First-principles data

Formula & Method & Remark & Result \\
\hline
Fm-3m Pd(100) on I41/amd Mo2N(001) & r²SCAN+rVV10 & - & work of separation 3.80 J m-2; smallest cross-interface atomic separation 2.26 Å; CPD 1.43 eV \\
film of Cr (110) on Ti-terminated Ti2GaC (0001) & r²SCAN+rVV10 & - & work of separation 4.29 J m-2; metal–substrate work of adhesion Wa (not exceeding 2σ_metal) 4.29 J m-2; film–substrate separation 2.42 Å \\
orthorhombic CaZrO3 (010) covered by hexagonal SrPd5 (10-10) & r²SCAN+rVV10 & this method failed a lab check: work of separation & work of separation 1.35 J m-2 \\
cubic BeS (110) covered by hexagonal MoTe2 (0001), fit 3 & r²SCAN+rVV10 & - & work of separation 0.241 J m-2; smallest cross-interface atomic separation 3.60 Å; interface dipole potential -0.00140 eV \\
rhombohedral MoS2 (0001) covered by tetragonal Pt2Si (112) & r²SCAN+rVV10 & this method failed a lab check: work of separation & work of separation 0.65 J m-2 \\
P42/mnm RuO2(100) on P21/c Ca3WO6(010) & r²SCAN+rVV10 & this method failed a lab check: work of separation & work of separation 2.31 J m-2 \\
cubic Cu (111) covered by hexagonal Cr2AlC (0001) & r²SCAN+rVV10 & - & work of separation 4.17 J m-2; smallest cross-interface atomic separation 2.37 Å; CPD -0.219 eV \\
P63/mmc Zn(0001) on P63/m Si3N4(0001) & r²SCAN+rVV10 & this method failed a lab check: work of separation & work of separation 1.54 J m-2 \\
cubic ZnS (110) covered by tetragonal RuO2 (100) & r²SCAN+rVV10 & this method failed a lab check: work of separation & work of separation 0.621 J m-2 \\
tetragonal BaCu2O2 (001) covered by tetragonal CdSnP2 (100) & r²SCAN+rVV10 & - & work of separation 1.05 J m-2; smallest cross-interface atomic separation 1.60 Å; interface dipole potential 1.65 eV \\
P63/mmc Dy(0001) on Pnma SnS(100) & r²SCAN+rVV10 & this method failed a lab check: work of separation & work of separation 2.41 J m-2 \\
cubic LuPd (100) covered by tetragonal YSi2 (103) & r²SCAN+rVV10 & - & work of separation 2.66 J m-2; smallest cross-interface atomic separation 2.31 Å; CPD -0.14 eV \\
rhombohedral Bi2Te2Se (0001) covered by cubic Mo (111) & r²SCAN+rVV10 & this method failed a lab check: work of separation & work of separation 1.97 J m-2 \\
tetragonal ZnSb2O6 (100) covered by cubic RuAl (100) & r²SCAN+rVV10 & this method failed a lab check: work of separation & work of separation 2.94 J m-2 \\
P4/mbm Nb3Si2(111) on R-3m Sb2Te3(0001) & r²SCAN+rVV10 & this method failed a lab check: work of separation & work of separation 2.03 J m-2 \\
cubic K3AuO (110) covered by orthorhombic CaBr2 (010) & r²SCAN+rVV10 & - & work of separation 0.134 J m-2; smallest cross-interface atomic separation 3.36 Å; interface dipole potential 0.942 eV \\
tetragonal ZnSnP2 (110) covered by tetragonal CuGaSe2 (110) & r²SCAN+rVV10 & - & work of separation 1.55 J m-2; min. cross-interface atomic distance 2.21 Å; interface dipole energy 0.03 eV \\
tetragonal SnO2 (101) covered by orthorhombic SiSe2 (100) & r²SCAN+rVV10 & - & work of separation 0.308 J m-2; smallest cross-interface atomic separation 2.89 Å; interface dipole potential -1.15 eV \\
rhombohedral Fe2O3 (0001) covered by tetragonal MoSi2 (110) & r²SCAN+rVV10 & this method failed a lab check: work of separation & work of separation 1.89 J m-2 \\
R-3m MoB2(10-11) on P63mc CdSe(10-10) & r²SCAN+rVV10 & this method failed a lab check: work of separation & work of separation 1.72 J m-2 \\
cubic InSb (111)A covered by monoclinic Ga4GeO8 (20-1) & r²SCAN+rVV10 & - & work of separation 0.71 J m-2; smallest cross-interface atomic separation 2.23 Å; interface dipole potential 1.95 eV \\
Fm-3m Cs2SnCl6(110) on F-43m GaAs(110) & r²SCAN+rVV10 & - & work of separation 0.380 J m-2; smallest cross-interface atomic separation 2.24 Å; interface dipole potential -0.0731 eV \\
NbOsS4 homobilayer & r²SCAN+rVV10 & this method failed a lab check: work of separation & work of separation 0.369 J m-2 \\
P63/mmc BaAgSb(0001) on R-3m KDyS2(0001), fit 2 & r²SCAN+rVV10 & - & work of separation 1.20 J m-2; smallest cross-interface atomic separation 3.00 Å; interface dipole potential 2.15 eV \\